Computed values

According to DFT (r2SCAN), Cu2 Hf1 In1 (space group Fm-3m, No. 225) has a cell volume V (Z = 4) of 255.9 Å³ and a volume per atom of 16.00 Å³.

At the r²SCAN+SOC level, Al1 Au1 Ba1 Ge2 (space group I4mm, No. 107) shows a unit cell volume (10 atoms) of 226.4 Å³ and a volume per atom of 22.64 Å³.

At the DFT (r2SCAN) level, Os1 Si3 V4 (space group P-4m2, No. 115) shows a unit cell volume (Z = 1) of 101.8 Å³.

At the DFT (PBEsol) level, α-GeTe shows a cell volume V (hexagonal axes, 6 atoms) of 155.9 Å³ and a volume per atom of 25.99 Å³.

According to optB88-vdW, Si3 Ta1 Ti2 (space group P2/m, No. 10) has a conventional cell volume (Z = 1) of 90.48 Å³.

At the DFT (r2SCAN) level, Rh1 Ta1 Ti1 (space group C2/m, No. 12) shows a volume of the conventional unit cell (Z = 4) of 191.9 Å³.

At the DFT (r2SCAN) level, B6 Mg1 Nb2 (space group P6/mmm, No. 191) shows a cell volume of 84.33 Å³ and a number of formula units Z of 1.

At the DFT (r2SCAN) level, N1 O1 Zr4 (space group I41md, No. 109) shows a volume of the unit cell of 385.4 Å³ and a number of formula units Z of 4.

According to DFT (r2SCAN), As1 Cu2 F8 Sr1 (space group P-1, No. 2) has a volume of the conventional unit cell (Z = 1) of 164.2 Å³.

According to N12, In1 O4 P1 (space group I41/amd, No. 141) has a cell volume V (Z = 4) of 259.9 Å³.

At the DFT (r2SCAN) level, epsilon-Fe2C (space group P-31m, No. 162) shows a unit cell volume of 85.59 Å³, a number of formula units Z of 3 and a volume per atom of 9.510 Å³.

According to DFT (r2SCAN), N1 Ta1 Zr1 (space group P4/nmm, No. 129) has a unit cell volume of 86.80 Å³ and a number of formula units Z of 2.

According to PET-OMat-S (machine-learned potential), Cu2 Rh1 (space group I4/mmm, No. 139) has a volume of the conventional unit cell of 76.12 Å³, a number of formula units Z of 2 and a volume per atom of 12.69 Å³.

At the DFT (r2SCAN) level, As2 Cd3 O8 (space group P-1, No. 2) shows a cell volume V of 174.5 Å³ and a number of formula units Z of 1.

At the DFT (r2SCAN) level, F3 Hg1 K1 (space group Pnma, No. 62) shows a volume of the unit cell of 343.8 Å³ and a number of atoms in the cell of 20.

According to DFT (PBEsol), Y5ScAsS5 (space group P1) has a unit cell volume (Z = 1) of 244.6 Å³ and a volume per atom of 20.38 Å³.